{"compound": "MgZnS2", "space_group": "Pmc21", "system": "Nd on Zn's site", "method": "r²SCAN with HSE06 band edges", "remark": "further charges may be stable; 4f levels left out", "donor level (0/1+) above Ev [eV]": 3.41, "donor level (0/1+) below Ec [eV]": 0.47}
{"compound": "amorphous SrTiO3", "system": "interstitial Cl, mean over sites", "method": "hybrid DFT (HSE06)", "remark": "this method failed its lab check; a learned potential made the glass", "donor level (0/1+) above Ev [eV]": 1.95, "donor level (0/1+) below Ec [eV]": 2.86, "acceptor level (1-/0) above Ev [eV]": 1.18, "acceptor level (1-/0) below Ec [eV]": 3.63, "transition level (1-/1+) above Ev [eV]": 1.56, "transition level (1-/1+) below Ec [eV]": 3.24}
{"compound": "B4 ZnO", "system": "lithium-on-zinc substitution paired with a vacancy on the zinc sublattice (Li_Zn–V_Zn)", "method": "DFT (r2SCAN)", "triple acceptor level (3-/2-) above Ev [eV]": 1.11}
{"compound": "YScSe3", "space_group": "C2/m", "system": "fluorine-on-selenium substitution (F_Se), 4i position, fractional coordinates 0.25, 0, 0.74", "method": "r²SCAN+rVV10 with HSE06 band edges", "donor level (0/1+) above Ev [eV]": 1.43, "donor level (0/1+) below Ec [eV]": 0.01}
{"compound": "MgSnSb2", "space_group": "I-42d", "system": "native tin interstitial (Sn_i)", "method": "hybrid DFT (HSE06)", "remark": "further charges may be stable", "double donor level (1+/2+) above Ev [eV]": 0.64, "double donor level (1+/2+) below Ec [eV]": 0.38, "donor level (0/1+) above Ev [eV]": 0.79, "donor level (0/1+) below Ec [eV]": 0.24}
{"compound": "ErMoO4Cl", "space_group": "C2/m", "system": "vacancy on the oxygen sublattice (V_O), 4i position, fractional coordinates 0.46, 0, 0.2", "method": "hybrid DFT (HSE06)", "remark": "further charges may be stable; 4f levels left out", "double donor level (1+/2+) above Ev [eV]": 2.22, "double donor level (1+/2+) below Ec [eV]": 1.54, "donor level (0/1+) above Ev [eV]": 3.28, "donor level (0/1+) below Ec [eV]": 0.47}
{"compound": "Ga2S3", "space_group": "Imm2", "system": "native sulfur interstitial (S_i)", "method": "hybrid DFT (HSE06)", "remark": "further charges may be stable", "transition level (2-/0) above Ev [eV]": 2.21, "transition level (2-/0) below Ec [eV]": 0.38}
{"compound": "Mg2TiO4", "space_group": "P4_122", "system": "nitrogen-on-oxygen substitution (N_O), 8d: 0.26, 0.48, 0.98", "method": "hybrid DFT (HSE06)", "remark": "further charges may be stable", "acceptor level (1-/0) above Ev [eV]": 2.02, "acceptor level (1-/0) below Ec [eV]": 3.21}